Calculated properties

At the DFT-r2SCAN level, tetragonal V2CoIr9 (space group P4/mmm, no. 123) shows a field gradient Vzz (V) of 0.02 ×10²¹ V/m², a field gradient Vzz (Co) of -3.89 ×10²¹ V/m², a field gradient's asymmetry (Co) of 0.00, a quadrupole coupling size (Co) of 39.5 MHz and a highest NQR line (Co) of 8.46 MHz. According to r²SCAN+rVV10, Cs2Te (space group Fm-3m) has a bulk modulus of 12 GPa. According to DFT-r2SCAN, monoclinic Rh2BiSb (space group P21/c, no. 14) has a field gradient Vzz (Bi) of 23.7 ×10²¹ V/m², a field gradient's asymmetry (Bi) of 0.39, a quadrupole coupling size (Bi) of 242 MHz, a highest NQR line (Bi) of 39.9 MHz, a field gradient Vzz (Sb) of 8.64 ×10²¹ V/m² and a field gradient's asymmetry (Sb) of 0.67. At the DFT-PBEsol level, orthorhombic ZrCoSi (space group Pnma, no. 62) (+1.2% biaxial strain in the (010) plane) shows a volume of 14.6 Å³/atom. At the r²SCAN+rVV10 level, the MoCdTeO6 homobilayer (remark: this method failed a lab check: normal stiffness) shows a normal stiffness of 116.6 GPa/nm. According to DFT-r2SCAN, trigonal Y9Mg3C2 (space group P-3m1, no. 164) has an electrons outside the atoms per formula unit of 0.65. According to r²SCAN+rVV10, monoclinic Tl2SiSe2S (space group C2/m, no. 12) has a nearest neighbours (Si–S) of 2.17 Å, a nearest neighbours (Si–Se) of 2.23 Å and a nearest neighbours (Tl–Se) of 3.09 Å. According to r²SCANh, orthorhombic Mg3WN4 (space group Pmn21, no. 31) has an energy of formation of -1.06 eV/atom. According to rVV10, monoclinic GaGeTe (space group C2/m, no. 12) (+1.5% uniaxial strain along [100]) (remark: doubtful: it relaxed to a cell whose proportions differ from the given one's by over 8%) has a lowest optical phonon at the zone centre (negative if imaginary) of 38.00 cm⁻¹. According to r²SCAN+rVV10, orthorhombic Sr2BiSbS5 (space group Cmc21, no. 36) has an energy above hull of 102 meV/atom, a cohesive energy of 3.98 eV/atom, a density of 4.77 g/cm³ and a formation energy with spin-orbit coupling of -1.202 eV/atom. According to DFT-r2SCAN, monoclinic Cu4Nb3WO12 (space group Cm, no. 8) has a density of 5.24 g/cm³, an energy above competing phases of 102 meV/atom and a cohesive energy of 5.84 eV/atom. According to r²SCAN+rVV10, monoclinic RuTe8Cl2 (space group C2/c, no. 15) has a mean electron mass of 0.57 m_e. According to r²SCAN+rVV10, Bi2GeTe4 (space group R-3m) has a quadrupole coupling size (Ge) of 2.30 MHz and a highest NQR line (Ge) of 0.383 MHz. According to DFT-r2SCAN, orthorhombic Ti2Ru5B4 (space group Pbam, no. 55) has a states at the Fermi level per eV per atom of its element (Ti 3d) of 0.60, a states at the Fermi level per eV per atom of its element (Ru 4d) of 0.34 and a states at the Fermi level per eV per atom of its element (B 2p) of 0.092. At the DFT-PBEsol level, cubic ZnCuAl4O8 (space group F-43m, no. 216) (at 8 GPa) shows a net moment of 0.07 μB/atom. According to DFT-HSE06, rhombohedral Li2Ni3Si (space group R-3m, no. 166) has a lowest optical phonon at the zone centre (negative if imaginary) of 118.1 cm⁻¹. According to DFT-r2SCAN, orthorhombic La2HfO5 (space group Pnma, no. 62) has a calculated least direct gap with spin-orbit coupling of 4.64 eV. At the DFT-r2SCAN level, pyrochlore Y2Ru2O7 shows a mean phonon frequency of 354 cm-1, a Debye temperature of the mean phonon frequency of 680 K, a widest phonon gap of 9 cm-1, a zero point energy of 65.9 meV/atom and an isochoric specific heat at 298 K of 0.429 J/(g K). According to DFT-r2SCAN, hexagonal SrCo2Si (space group P63/mmc, no. 194) has a plasma frequency of 4.03 eV, a rms Fermi velocity of 7.55 ×10⁵ m/s, a resistivity times mean free path of 25.0 ×10⁻¹⁶ Ω m², a lowest plasma frequency of 0.09 eV, a highest plasma frequency of 4.93 eV and a resistivity times mean free path along best axis of 16.7 ×10⁻¹⁶ Ω m². At the DFT-r2SCAN level, monoclinic Fe3CoB4 (space group Pm, no. 6) shows a bulk modulus of 237 GPa. According to AM05, zinc-blende CuF has a calculated band gap of 0.00 eV. According to r²SCAN with spin–orbit coupling, orthorhombic Sc6MnIr5 (space group Cmmm, no. 65) has a magnetic anisotropy constant of 0.27 MJ/m³, a magnetic anisotropy energy of 0.35 meV per magnetic atom, a magnetic anisotropy field of 2.9 T, a magnetic hardness parameter of 2.51, a bound on the energy product of 11 kJ/m³ and a spin magnetisation of 0.23 T. At the r²SCAN+U with independent particles and r²SCAN+U's gap, where absorption reaches 1 per μm level, monoclinic La5Mo2O12 (space group C2, no. 5) (remark: by direct transitions alone, 0.11 eV above the indirect gap) shows a photon energy at which absorption reaches 1 per μm of 1.52 eV. At the DFT-PBEsol level, orthorhombic Rb2PdAs2 (space group Cmcm, no. 63) (remark: doubtful) shows a static permittivity of 12.6.